Computed values

[DFT-HSE06] NiAu8 (No. 139): unit-cell volume = 302.5 Å³, number of formula units Z = 2
[DFT-PBEsol] Ru6Ge2Si (No. 189): unit-cell volume (Z = 1) = 120.2 Å³
[r²SCAN+D3(BJ)-ATM] InGaAsP (No. 160): unit-cell volume (hexagonal axes) = 582.3 Å³, number of formula units Z = 6
[r²SCAN+rVV10] BiUSe4 (No. 12): unit-cell volume (Z = 2) = 363.5 Å³, volume per atom = 30.29 Å³
[DFT-PBEsol] AlVO4 (C2/m): unit-cell volume = 528.0 Å³, number of formula units Z = 8
[r²SCAN+rVV10] Hg4TaCl6 (No. 40): unit-cell volume = 1158 Å³, number of atoms in the cell = 44, volume per atom = 26.32 Å³
[DFT-PBE] NaC (No. 142): unit-cell volume = 580.7 Å³, number of formula units Z = 16
[DFT-r2SCAN] NaZnAsO4 (No. 82): unit-cell volume (14 atoms) = 199.4 Å³